Within DFT (r2SCAN), tetragonal SrMgZnGa2 [#119] (+1.5% biaxial strain parallel to (110)) is found to have a lowest optical phonon at the zone centre (negative if imaginary) of 92.88 cm⁻¹.

monoclinic PoCl [#12] (+2.25% biaxial strain parallel to (001)) was studied in DFT (LDA) (remark: doubtful: it relaxed to a cell whose proportions differ from the given one's by over 8%), where its lowest optical phonon at the zone centre (negative if imaginary) equals 33.33 cm⁻¹.

Within rVV10, trigonal HfZr2S2Se4 [#156] (+1.5% biaxial strain parallel to (0001)) is found to have a lowest optical phonon at the zone centre (negative if imaginary) of 20.15 cm⁻¹.

Within PET-MAD-S 1.6 (machine-learned potential), tetragonal AuLi4 [#139] (in the unit cell of AuMg4) (remark: doubtful: it relaxed to a cell whose proportions differ from the given one's by over 8%) is found to have a lowest optical phonon at the zone centre (negative if imaginary) of 67.31 cm⁻¹.

rhombohedral HfSeH2 [#160] (-0.75% biaxial strain parallel to (0001)) was studied in hybrid DFT (HSE06), where its lowest optical phonon at the zone centre (negative if imaginary) equals 175.8 cm⁻¹.

Within rVV10, CuAgAl2C2O2Cl8 [P1] (-1.5% uniaxial strain along [010]) is found to have a lowest optical phonon at the zone centre (negative if imaginary) of 27.30 cm⁻¹.

Within DFT (r2SCAN), LiAg2La3O6 [C2/m] is found to have a lowest optical phonon at the zone centre (negative if imaginary) of 45.39 cm⁻¹, a mean electronic relative permittivity of 4.040 and a long-wavelength refractive index (mean over directions) of 2.010.

Within PET-OMat-S (machine-learned potential), CaMn2Sn2 [I4/mmm] is found to have a lowest optical phonon at the zone centre (negative if imaginary) of 51.66 cm⁻¹.

orthorhombic InAl2P2N [#44] was studied in DFT-PBEsol, where its lowest optical phonon at the zone centre (negative if imaginary) equals 121.6 cm⁻¹.

monoclinic Sb2SO6 [#15] was studied in DFT-PBEsol, where its lowest optical phonon at the zone centre (negative if imaginary) equals 55.96 cm⁻¹, its mean electronic relative permittivity equals 4.777 and its long-wavelength refractive index (mean over directions) equals 2.186.

orthorhombic YAgSSe [#35] (uniaxial [010] strain of +0.75%) was studied in r2SCAN+D3(BJ)-ATM, where its lowest optical phonon at the zone centre (negative if imaginary) equals 33.55 cm⁻¹.

Within optB88-vdW, B1 scandium nitride (+3% biaxial strain parallel to (110)) is found to have a lowest optical phonon at the zone centre (negative if imaginary) of 190.9 cm⁻¹.

Within DFT-PBEsol, rhombohedral ordered MgSe0.6Te0.4 [#160] is found to have a lowest optical phonon at the zone centre (negative if imaginary) of 26.32 cm⁻¹, a mean electronic relative permittivity of 5.191 and a long-wavelength refractive index (mean over directions) of 2.278.

BaSrPb4As4 [P2/m] was studied in rVV10, where its lowest optical phonon at the zone centre (negative if imaginary) equals 41.67 cm⁻¹.

Within DFT-PBEsol, chalcopyrite zinc silicon nitride is found to have a lowest optical phonon at the zone centre (negative if imaginary) of 179.0 cm⁻¹, a mean electronic relative permittivity of 5.226, a mean lattice thermal conductivity at 300 K of 53.82 W/(m K), a lattice thermal conductivity across the c axis at 300 K of 52.82 W/(m K), a lattice thermal conductivity along the c axis at 300 K of 55.84 W/(m K) and a mean lattice thermal conductivity at 300 K with a single isotope of each element of 56.61 W/(m K).

Within rVV10, TaSe2 [R-3m] (-0.75% uniaxial strain along [11-20]) is found to have a lowest optical phonon at the zone centre (negative if imaginary) of 136.5 cm⁻¹.